Simulation summary

## Hf3CoB7 in Cmcm
r²SCAN results
principal EFG component Vzz at the Co site: 4.47 ×10²¹ V/m²
η of the EFG at Co: 0.67
absolute value of eQV_zz/h at the cobalt nucleus: 45.4 MHz
highest Co NQR frequency: 9.27 MHz

## Ge1 Rb4 Se6 W1 in P1
r²SCAN+rVV10 results
principal EFG component Vzz at the Ge site: 12.4 ×10²¹ V/m²
η of the EFG at Ge: 0.15
absolute value of eQV_zz/h at the germanium nucleus: 58.6 MHz
highest Ge NQR frequency: 9.74 MHz
principal EFG component Vzz at the W site: -25.8 ×10²¹ V/m²
η of the EFG at W: 0.24

## K2NaScBi2 in Ibam
r²SCAN+rVV10 results
principal EFG component Vzz at the Bi site: 19.6 ×10²¹ V/m²
η of the EFG at Bi: 0.01
absolute value of eQV_zz/h at the bismuth nucleus: 200 MHz
highest Bi NQR frequency: 33.4 MHz

## Ag1 Bi1 F6 Sr1 in P42nm
r²SCAN results
principal EFG component Vzz at the Ag site: 6.10 ×10²¹ V/m²
η of the EFG at Ag: 0.78
principal EFG component Vzz at the Sr site: 5.39 ×10²¹ V/m²
η of the EFG at Sr: 0.60
absolute value of eQV_zz/h at the strontium nucleus: 39.8 MHz
highest Sr NQR frequency: 6.43 MHz